compound & symmetry & system & functional & result \\
\hline
monoclinic Ce1 Cl4 Cs2 F2 & C2/m, monoclinic & - & r2SCAN+SOC & valence spin splitting 0.00 meV; valence spin splitting coefficient α 0.00 eV Å; conduction spin splitting 0.00 meV; conduction spin splitting coefficient α 0.00 eV Å \\
orthorhombic SrAgZn$_{2}$In & Imm2 & - & r2SCAN & electrons per atom (filled shells, In 5p) 3.2; band centre from the Fermi level (filled shells, In 5p) -2.41 eV \\
C15 NbCr2 & Fd-3m & +1.5% biaxial strain in the (001) plane & HSE06 & lowest optical phonon at the zone centre (negative if imaginary) 194.8 cm⁻¹ \\
Be2TeSe & I-42d & - & r2SCAN & hole Frohlich coupling 0.387; hole polaron binding 25 meV; mean longitudinal polar phonon 65 meV \\
hexagonal Na$_{3}$Bi(10$\bar{1}$0) surface & P6$_{3}$/mmc & a half layer of Na termination above Na$_{2}$Bi, from the bulk band edges & HSE06 & surface ionization energy 2.95 eV \\
CuGaSe$_{2}$(101) deposited on InGaO$_{3}$(11$\bar{2}$0) & - & - & r2SCAN+rVV10 with HSE06 band edges & valence offset (film less substrate) 2.59 eV; conduction offset (film less substrate) 0.66 eV \\
C36 NbZn$_{2}$ & P6$_{3}$/mmc & - & r2SCAN & plasma energy (a) 2.5 eV; plasma energy (c) 2.5 eV \\
CaCoTeO6 & C2 & - & r2SCAN+U & site moments (Co) 0.91 μB \\
cubic Cr$_{6}$GaSi & Pm$\bar{3}$ & - & r2SCAN & interband ε2 (0.5 eV) 62; interband ε2 (0.75 eV) 36; interband ε2 (1 eV) 30; interband ε2 (1.25 eV) 34; interband ε2 (1.5 eV) 33; interband ε2 (2 eV) 26 \\
tetragonal Sr$_{4}$PbO$_{5}$ & I4 & - & r2SCAN & energy above hull 13 meV/atom; cohesive energy 5.04 eV/atom; density 6.11 g/cm³; formation energy with spin-orbit coupling -2.594 eV/atom \\
tetragonal GaCrBr$_{2}$F & P4/mmm & - & r2SCAN+U & volume 22.9 Å³/atom \\
hexagonal CaCu$_{2}$Ga$_{3}$ & P6/mmm & - & PET-OMAD-S (machine-learned potential) & energy of formation -0.34 eV/atom \\
zincospiroffite (Zn$_{2}$Te$_{3}$O$_{8}$) & - & - & an optimally tuned hybrid (PBE-based, with a spin-orbit correction) & calculated excess of the least direct gap over the band gap, by the optimally tuned hybrid 0.00 eV \\
HfTiSi2O8 & I-4m2 & at 300 K & r2SCAN & frequency below which heat is carried (50%) 93 cm-1; frequency below which heat is carried (90%) 258 cm-1 \\
cubic LiHfPdGa & F$\bar{4}$3m & constrained to the LiTiPdGa lattice & r2SCAN & mean distance to the nearest neighbour 2.640 Å; mean distance from the Hf site to its 8 nearest neighbours 2.640 Å \\
monoclinic YAgSeS & P2$_{1}$ & - & r2SCAN shifted to the HSE06 gap & refractive index at 589 nm (nearly perpendicular to the bc plane) 2.86; refractive index at 589 nm (at 8° from c) 2.94; refractive index at 589 nm (along b) 2.94 \\